{"formula": "tetragonal AsLaSc", "sg": "#129", "xc": "r2SCAN+rVV10", "λ_dip (reflectance) [nm]": 470, "reflectivity at the dip wavelength [%]": 32}
{"formula": "orthorhombic Mo2O11P2", "sg": "#62", "case": "oxygen vacancy, site 4c at 0.05 0.25 0.08", "xc": "r2SCAN with HSE06 band edges", "remark": "further charges may be stable", "unpaired electron count at charge +2": 0.00, "unpaired electron count at charge +1": 1, "unpaired electron count at charge 0": 0.00}
{"formula": "monoclinic NaBr·2H2O", "sg": "#14", "xc": "r2SCAN+rVV10 and r2SCAN", "electron polaron coupling constant α": 2.98, "polaron binding energy for electrons [meV]": 114, "electron polaron mass [m0]": 0.79, "effective longitudinal optical phonon frequency [meV]": 37}
{"formula": "hexagonal Os3W", "sg": "#194", "xc": "the RPA on the bulk modulus (on r2SCAN's orbitals)", "bulk modulus K calculated within the RPA [GPa]": 378}
{"formula": "rhombohedral CsPrS2", "sg": "#166", "case": "praseodymium-on-cesium antisite, in the growth that favours it most", "xc": "r2SCAN+rVV10 with HSE06 band edges", "remark": "further charges may be stable", "defect formation energy ΔHD,q (q = +2, EF = EV) [eV]": -3.18, "defect formation energy ΔHD,q (q = +1, EF = EV) [eV]": -0.67}
{"formula": "zincospiroffite (O8Te3Zn2)", "xc": "r²SCAN", "dimensionless Fröhlich hole–phonon coupling constant": 7.30, "effective longitudinal optical phonon frequency [meV]": 53}
{"formula": "tetragonal LaLi2O7Ta2 (1 0 1)", "sg": "#139", "case": "outermost layer Li, subsurface O", "xc": "r²SCAN", "WF [eV]": 2.03}
{"formula": "orthorhombic CaSi4Y", "sg": "#71", "xc": "r²SCAN", "N(EF) [per eV per atom]": 0.42}
{"formula": "orthorhombic Pb(OH)I (lead hydroxyiodide)", "sg": "#62", "case": "positive charge carriers (holes)", "xc": "HSE06+SOC", "900 K Seebeck coefficient when doped to 1e+18 carriers per cubic centimeter [μV/K]": 786, "900 K Seebeck coefficient when doped to 1e+19 carriers per cubic centimeter [μV/K]": 588, "900 K Seebeck coefficient when doped to 1e+20 carriers per cubic centimeter [μV/K]": 391, "900 K Seebeck coefficient when doped to 1e+21 carriers per cubic centimeter [μV/K]": 204}
{"formula": "trigonal B2CsH8Rb", "sg": "#164", "xc": "r2SCAN shifted to the HSE06 gap", "threshold energy for direct absorption of 1 per micrometer [eV]": 7.54, "computed absorption onset energy minus bandgap [eV]": 0.07, "threshold energy for direct absorption of 10 per micrometer [eV]": 7.68, "linear absorption coefficient (direct transitions, 589 nm) [per μm]": 0.00, "ideal solar cell efficiency for a 0.5 μm thick absorber with direct absorption only [%]": 0.0}
{"formula": "rhombohedral SSe3Zn4", "sg": "#160", "case": "iron interstitial defect", "xc": "r2SCAN, against HSE06's band edges", "donor ionization energy [eV]": 0.15, "min(ET − EV, EC − ET) for the deepest defect level [eV]": 0.66}
{"formula": "cubic Br6NaRb2V", "sg": "#225", "xc": "r2SCAN+U+rVV10", "local magnetic moment on V [μ_B]": 1.84}
{"formula": "LiPr2(CN2)2F3", "sg": "C2/c", "xc": "r²SCAN", "remark": "without LO-TO splitting", "highest optical phonon frequency at Γ [cm⁻¹]": 2096}
{"formula": "orthorhombic CuPd2Ti3", "sg": "#65", "xc": "r²SCAN", "remark": "metallic, and in good metals electrons carry most of the heat", "K/G": 2.73, "longitudinal acoustic velocity [km s⁻¹]": 5.40, "transverse wave speed cT [km s⁻¹]": 2.68, "average elastic wave velocity vm [km s⁻¹]": 3.01, "ΘD [K]": 363, "theoretical minimum κL [W/(m K)]": 0.98}
{"formula": "monoclinic O8P2W", "sg": "#12", "case": "n-type conduction", "xc": "r2SCAN+SOC", "900 K Seebeck coefficient when doped to 1e+18 carriers per cubic centimeter [μV/K]": -770, "900 K Seebeck coefficient when doped to 1e+19 carriers per cubic centimeter [μV/K]": -572, "900 K Seebeck coefficient when doped to 1e+20 carriers per cubic centimeter [μV/K]": -373, "900 K Seebeck coefficient when doped to 1e+21 carriers per cubic centimeter [μV/K]": -173}
{"formula": "AuSbTeSe", "sg": "P3m1", "xc": "r2SCAN+rVV10", "net magnetic moment μ [μ_B/atom]": 0.00}
{"formula": "cubic CaCs2H6Sr", "sg": "#225", "xc": "BEEF-vdW", "lowest optical-branch frequency at the BZ center (negative for an imaginary mode) [cm⁻¹]": 54.70}
{"formula": "orthorhombic MgOTi3", "sg": "#63", "xc": "r²SCAN", "bulk elastic modulus [GPa]": 112}
{"formula": "MnSn(PO4)2", "sg": "P21/m", "case": "at 600 K", "xc": "r2SCAN+U", "a-axis lattice thermal conductivity [W/(m K)]": 2.7, "lattice thermal conductivity κl in the b direction [W/(m K)]": 2.9, "c-axis lattice thermal conductivity [W/(m K)]": 2.3}
{"formula": "tetragonal AgBiSr2", "sg": "#123", "xc": "r2SCAN+rVV10", "bandgap calculated with spin–orbit coupling (SOC) [eV]": 0.00}
{"formula": "tetragonal Er2Si4Ti3", "sg": "#92", "xc": "r²SCAN", "single-crystal elastic constant C11 [GPa]": 220, "single-crystal elastic constant C12 [GPa]": 81.1, "single-crystal elastic constant C13 [GPa]": 60.3, "single-crystal elastic constant C33 [GPa]": 255, "single-crystal elastic constant C44 [GPa]": 83.1, "single-crystal elastic constant C66 [GPa]": 110}
{"formula": "rhombohedral Cl6Ge2RbTl", "sg": "#146", "xc": "r²SCAN", "remark": "doubtful: it relaxed to a cell whose proportions differ from the given one's by over 8%", "lowest optical-branch frequency at the BZ center (negative for an imaginary mode) [cm⁻¹]": 31.84, "direction-averaged optical dielectric constant": 3.343, "static refractive index n(0) averaged over directions": 1.828}
{"formula": "tetragonal AlB4Fe10Mn4", "sg": "#111", "xc": "r²SCAN", "modulus of rigidity [GPa]": 103, "Young's modulus (Y) [GPa]": 259}
{"formula": "hexagonal AsPdZr", "sg": "#189", "xc": "r²SCAN", "C_abs/V of a small sphere in water (400–700 nm) [μm²/μm³]": 12, "C_abs/V of a small sphere in water (700–1350 nm) [μm²/μm³]": 5.3}
{"formula": "A-type terbium(III) oxide", "xc": "HSE06", "remark": "4f levels left out", "computed direct band gap [eV]": 5.96, "experiment": "Tb2O3 (Ia-3): band gap 3.8 eV"}
{"formula": "orthorhombic Cu3O8Pb2Sr2Y", "sg": "#53", "xc": "HSE06", "computed energy band gap [eV]": 2.43}
{"formula": "tetragonal ScSiZr", "sg": "#129", "xc": "r²SCAN", "shortest Sc–Si bond length [Å]": 2.81, "Zr–Zr nearest-neighbor distance [Å]": 2.87}
{"formula": "monoclinic Al2K3P3", "sg": "#11", "xc": "r2SCAN+rVV10", "electron band mass [m0]": 1.10}
{"formula": "orthorhombic Ag2Ca3Zn9", "sg": "#71", "xc": "r²SCAN", "C_abs/V of a small sphere in water (400–700 nm) [μm²/μm³]": 19, "C_abs/V of a small sphere in water (700–1350 nm) [μm²/μm³]": 3.3}
{"formula": "Ta49Ti34B17 metallic glass", "xc": "r²SCAN", "remark": "a learned potential made the glass; this method failed its lab check", "κe + κL at 600 K [W/(m K)]": 9.32}
{"formula": "La6AsP5", "sg": "C2/m", "xc": "r2SCAN+rVV10", "computed energy band gap [eV]": 0.00}
{"formula": "monoclinic BrCdS2Sb", "sg": "#12", "case": "positive charge carriers (holes)", "xc": "r2SCAN+SOC", "600 K Seebeck coefficient when doped to 1e+18 carriers per cubic centimeter [μV/K]": 708, "600 K Seebeck coefficient when doped to 1e+19 carriers per cubic centimeter [μV/K]": 510, "600 K Seebeck coefficient when doped to 1e+20 carriers per cubic centimeter [μV/K]": 313, "600 K Seebeck coefficient when doped to 1e+21 carriers per cubic centimeter [μV/K]": 126}